DFT results

Task: estimate the r2SCAN result for Mg6PdO8 in Fm-3m.
Answer: electron DOS effective mass 1.8 mₑ, CB effective density of states at 300 K 6.1e+19 cm⁻³, energy separation between the two lowest conduction bands 0.90 eV, m$_h$ 12 mₑ, valence-band density-of-states effective mass 33 mₑ and VB effective density of states at 300 K 4.8e+21 cm⁻³

Q: What does r²SCAN+rVV10 give for Ca$_2$NaCl$_5$ in Cmcm?
A: The electron DOS effective mass is 0.48 mₑ, the CB effective density of states at 300 K is 8.3e+18 cm⁻³, the energy separation between the two lowest conduction bands is 0.35 eV, the m$_h$ is 1.9 mₑ, the valence-band density-of-states effective mass is 5.6 mₑ and the VB effective density of states at 300 K is 3.3e+20 cm⁻³.

Task: estimate the r2SCAN result for Tl$_2$NaF$_7$ in R$\bar{3}$m.
Answer: electron DOS effective mass 0.49 mₑ, CB effective density of states at 300 K 8.6e+18 cm⁻³, energy separation between the two lowest conduction bands 1.67 eV, m$_h$ 6.7 mₑ, valence-band density-of-states effective mass 22 mₑ and VB effective density of states at 300 K 2.6e+21 cm⁻³

Q: What does r2SCAN give for Ta$_2$MgEu$_3$O$_9$ in P$\bar{3}$m1?
A: The electron DOS effective mass is 0.34 mₑ, the CB effective density of states at 300 K is 5e+18 cm⁻³, the gap to the next-higher conduction band in the same spin channel is 0.11 eV, the energy distance to the bottom of the conduction band of opposite spin is 0.18 eV, the m$_h$ is 38 mₑ and the valence-band density-of-states effective mass is 23 mₑ.

Task: estimate the r2SCAN result for TaTlCs$_2$O$_4$ in Imm2.
Answer: electron DOS effective mass 2.5 mₑ, CB effective density of states at 300 K 1e+20 cm⁻³, energy separation between the two lowest conduction bands 0.56 eV, m$_h$ 2.1 mₑ, valence-band density-of-states effective mass 3.3 mₑ and VB effective density of states at 300 K 1.5e+20 cm⁻³

Task: estimate the r²SCAN+U result for Mo$_3$NaCs$_2$F$_{12}$ in R$\bar{3}$m.
Answer: electron DOS effective mass 1.1 mₑ, CB effective density of states at 300 K 2.7e+19 cm⁻³, gap to the next-higher conduction band in the same spin channel 0.05 eV, energy distance to the bottom of the conduction band of opposite spin 0.00 eV, m$_h$ 7.0 mₑ and valence-band density-of-states effective mass 9.2 mₑ

Q: What does r2SCAN give for NaClF$_2$ in R$\bar{3}$m?
A: The electron DOS effective mass is 1.2 mₑ, the CB effective density of states at 300 K is 3.2e+19 cm⁻³, the energy separation between the two lowest conduction bands is 4.22 eV, the m$_h$ is 3.8 mₑ, the valence-band density-of-states effective mass is 6.4 mₑ and the VB effective density of states at 300 K is 4e+20 cm⁻³.

Q: What does r²SCAN+rVV10 give for BiErK$_2$Te$_4$ in P2/m?
A: The electron DOS effective mass is 0.48 mₑ, the CB effective density of states at 300 K is 8.3e+18 cm⁻³, the energy separation between the two lowest conduction bands is 0.45 eV, the m$_h$ is 0.94 mₑ, the valence-band density-of-states effective mass is 2.1 mₑ and the VB effective density of states at 300 K is 7.8e+19 cm⁻³.

Q: What does r²SCAN+rVV10 give for YTb$_2$Tl$_3$S$_6$ in C2/m?
A: The electron DOS effective mass is 2.7 mₑ, the CB effective density of states at 300 K is 1.1e+20 cm⁻³, the energy separation between the two lowest conduction bands is 0.03 eV, the m$_h$ is 0.36 mₑ, the valence-band density-of-states effective mass is 0.40 mₑ and the VB effective density of states at 300 K is 6.3e+18 cm⁻³.

Q: What does r²SCAN+rVV10 give for NaIn2NpCl6 in C2/m?
A: The electron DOS effective mass is 1.6 mₑ, the CB effective density of states at 300 K is 5.1e+19 cm⁻³, the gap to the next-higher conduction band in the same spin channel is 0.06 eV, the energy distance to the bottom of the conduction band of opposite spin is 0.03 eV, the m$_h$ is 35 mₑ and the valence-band density-of-states effective mass is 13 mₑ.

Task: estimate the r²SCAN+rVV10 result for thallium antimony telluride in R$\bar{3}$m.
Answer: electron DOS effective mass 0.12 mₑ, CB effective density of states at 300 K 9.9e+17 cm⁻³, energy separation between the two lowest conduction bands 0.53 eV, m$_h$ 0.12 mₑ, valence-band density-of-states effective mass 0.10 mₑ and VB effective density of states at 300 K 8.3e+17 cm⁻³

Q: What does r²SCAN+rVV10 give for K$_2$CsBAs$_2$ in C2/c?
A: The electron DOS effective mass is 0.48 mₑ, the CB effective density of states at 300 K is 8.4e+18 cm⁻³, the energy separation between the two lowest conduction bands is 0.76 eV, the m$_h$ is 1.2 mₑ, the valence-band density-of-states effective mass is 1.4 mₑ and the VB effective density of states at 300 K is 4.1e+19 cm⁻³.